## Au3TeSe3Br (R3m)
PET-OMat-S (machine-learned potential) results
C44: 3.38 GPa
maximum phonon frequency at Γ (simulation cell): 219.5 1/cm
Poisson's ratio (Voigt–Reuss–Hill average): 0.284

## K3AgMn2Br9 (P-3m1)
r²SCAN+U+rVV10 results
Ag 4d partial density of states at the Fermi level per eV per Ag atom: 0.32
Mn 3d partial density of states at the Fermi level per eV per Mn atom: 0.12
Br 4p partial density of states at the Fermi level per eV per Br atom: 0.14

## C₉H₁₇B₁₀NO (P1̄)
r²SCAN+SOC results
valence-band spin-splitting energy: 0.00 meV
k-linear spin-splitting coefficient of the valence band: 0.00 eV Å
SOC-induced conduction-band spin splitting: 0.00 meV
conduction-band spin-splitting constant α: 0.00 eV Å

## La₂Ni₂Ag (Cmmm)
linear response in r²SCAN results
electron-phonon coupling constant: 0.60

## GaB₂As₃ (P3m1)
HSE12 results
calculated lowest direct bandgap: 1.522 eV

## Er₃CrS₆ (Pnnm)
r²SCAN results
electron effective mass along [001]: 0.31 m_0
a-axis electron effective mass: 0.60 m_0
b-axis electron effective mass: 0.64 m_0

## NaPd₃P₆ (C2/c)
PBEsol results
calculated band-gap energy: 0.61 eV

## Cu₂Au₅Zn₂ (C2/m)
r²SCAN results
CIELAB lightness L*: 89
a* value: 2
b*: 12
C*ab: 12

## Y₂RhPt₅ (Pbam)
r²SCAN results
average interband contribution to Im(ε) in the 800–2500 nm range: 25

## MgCuP (P6₃mc)
HSE06 results
calculated band-gap energy: 1.00 eV

## ordered In₀.₅Ga₀.₂₅Al₀.₂₅P (R3m), -0.8% (0001) biaxial strain
PBEsol results
mean atomic volume: 22.5 Å^3/atom

## AcSc(PO₄)₂ (P3̄m1)
r²SCAN results
P–O nearest-neighbor distance: 1.53 Å
Sc–O nearest-neighbor distance: 2.07 Å
Ac–O nearest-neighbor distance: 2.68 Å

## Pr3Si2S8I (C2/c)
r²SCAN results
average LO phonon energy: 27 meV

## ordered Al₀.₅In₀.₅P₀.₂₅As₀.₂₅Sb₀.₅ (Amm2)
PBEsol results
B0: 57 GPa

## TiN(100)/cubic CsPbBr₃(100)
r²SCAN+rVV10 with HSE06 band edges results
remark: this method failed a lab check: a barrier's change between two metals on one substrate
p-type Schottky barrier height: 1.38 eV

## Mg3Rh2PdIn3 (P-62m)
r²SCAN results
number of electrons in occupied 5p states per In atom: 2.5
mean energy of the filled indium 5p states measured from the Fermi level: -3.20 eV

## arsenopyrite-type RuSbTe, Te-site F, at the allowed chemical potentials that minimize its formation energy
r²SCAN with HSE06 band edges results
remark: further charges may be stable
formation energy with the Fermi level at midgap: 2.52 eV

## Ti4Mo3 (C2/m)
r²SCAN results
E_f: -0.10 eV/atom

## RbKAuAs (P2₁/m)
PBEsol results
lowest ω_opt(Γ) (< 0 if imaginary): 43.57 1/cm

## Ba6BiAs2P (P21/c)
r²SCAN+rVV10 results
Ba–P nearest-neighbor distance: 3.10 Å
Ba–As nearest-neighbor distance: 3.22 Å
Ba–Bi nearest-neighbor distance: 3.37 Å

## ScC (Pnma), (001) surface
r²SCAN results
work function Φ: 3.46 eV

## BaBi2S6 (P-31m)
SCAN results
remark: doubtful: it includes the strain energy of another functional's geometry
E_f: -0.35 eV/atom

## C₃H₈CaNO₇P (P2₁), p-type transport
r²SCAN+SOC results
remark: The holes are so heavy that they may hop rather than move in bands, which the calculation assumes
(PF/τ)_max (300 K): 6.4 ×10¹⁰ W/(m K² s)
(PF/τ)_max (600 K): 5.5 ×10¹⁰ W/(m K² s)
(PF/τ)_max (900 K): 4.8 ×10¹⁰ W/(m K² s)

## ordered Ba₀.₂₅Sr₀.₂₅Ca₀.₅Cl₂ (P2/m)
r²SCAN+rVV10 shifted to the HSE06 gap results
refractive index extrapolated to infinite wavelength: 1.65
high-frequency relative permittivity: 2.72
refractive index n (λ = 589 nm): 1.67
long-wavelength birefringence: 0.028
optical birefringence at 589 nm: 0.030
νd: 46

## monolayer PbI2 on VTe2
r²SCAN+rVV10 results
ideal work of separation (unrelaxed): 0.196 J m⁻²
out-of-plane spacing between the 2D layer and the electrode: 3.779 Å
contact work function: 4.828 eV
ΔE_vac on adding the sheet: -0.073 eV

## MgBe₂P₂ (P3̄m1)
PET-OMAD-S (machine-learned potential) results
mean atomic volume: 14.1 Å^3/atom

## betaII-Li₂FeSiO₄
r²SCAN+U results
avg. Bader vol. (Li): 2.9 Å3
avg. Bader vol. (Fe): 11.5 Å3
avg. Bader vol. (Si): 2.8 Å3
avg. Bader vol. (O): 15.5 Å3

## Ni₂AlSi₂ (P3̄m1)
PBEsol+DMFT results
highest long-lived on-site d-electron moment in the paramagnetic (PM) phase: 0.007 μ_B
maximum instantaneous local moment of a d shell: 0.940 μ_B
quasiparticle mass enhancement: 1.062

## Ba₂MnTiO₆ (R3̄m), temp. 300 K
r²SCAN+U results
phonon thermal conductivity in the a direction inside one 100 nm grain: 3.5 W/mK
lattice thermal conductivity along the b axis within a single 100 nm grain: 3.5 W/mK
c-axis κph within one 100 nm crystallite: 4.1 W/mK

## V₂TiMoSi₄ (Pm)
r²SCAN results
⟨dNN⟩ (V site, 7-fold coordination): 2.540 Å

## Y₂RhSbO₇ (Imma), temp. 600 K
r²SCAN results
median MFP of heat-carrying phonons: 32 nm
median group velocity of heat-carrying phonons: 3.7 km/s
κ-weighted median phonon relaxation time: 8.3 ps

## LaZnAsSe (R-3m)
r²SCAN+rVV10 results
E_above_hull: 128 meV/atom
cohesive energy (E_coh): 4.19 eV/atom
mass density: 5.61 g/cm^3